VFe2Cu in I-4m2, No. 119
functional: DFT (r2SCAN)
remark: doubtful
unit cell volume: 96.86 Å³
number of atoms in the cell: 8

ZrSi5C3Ge3 in P3m1, No. 156
functional: DFT-PBEsol
unit cell volume: 176.2 Å³
number of formula units Z: 1

CsAuF6 in R-3
functional: PET-MAD-S 1.6+D3(BJ) (machine-learned potential)
unit cell volume (hexagonal axes): 415.7 Å³
number of atoms in the cell: 24
volume per atom: 17.32 Å³

Ga3AlBSb5 in Imm2, No. 44
functional: rev-vdW-DF2
unit cell volume: 554.7 Å³
number of atoms in the cell: 20

LaLuS3 in C2/m, No. 12
functional: DFT (r2SCAN)
unit cell volume (Z = 4): 494.7 Å³
volume per atom: 24.73 Å³

Y2MnZn4Ga3 in P-4m2, No. 115
functional: DFT-PBEsol
unit cell volume (10 atoms): 174.4 Å³
volume per atom: 17.44 Å³

TiSi in Fm-3m, No. 225
functional: MACE-MPA-0 (machine-learned potential)
unit cell volume: 128.8 Å³
number of formula units Z: 4

AgCuGa2Se2Te2 in C2, No. 5
functional: DFT (r2SCAN)
unit cell volume (16 atoms): 417.2 Å³

ordered In0.5Ga0.5N in Pmmn, No. 59
functional: PET-OMat-S (machine-learned potential)
unit cell volume: 107.0 Å³
number of atoms in the cell: 8

Ga6ThTe8 in P63/mmc
functional: r2SCAN+D4
unit cell volume (Z = 2): 961.5 Å³

Ni5CuSbSe2 in I-4m2, No. 119
functional: DFT (r2SCAN)
unit cell volume (18 atoms): 265.7 Å³
volume per atom: 14.76 Å³

Ba2PbB6O12 in R-3c, No. 167
functional: DFT (r2SCAN)
unit cell volume (hexagonal axes, 126 atoms): 1688 Å³
volume per atom: 13.40 Å³